Computed values

r2SCAN+U run on F6 Li2 Pu1 [P-31m] finished: EFG Vzz (Li) = -0.023 ×10²¹ V/m², quadrupole asymmetry parameter for lithium = 0.00, Li NQCC (absolute value) = 0.022 MHz, position of the highest-frequency peak in the lithium NQR spectrum = 0.011 MHz, EFG Vzz (F) = 4.52 ×10²¹ V/m², quadrupole asymmetry parameter for fluorine = 0.16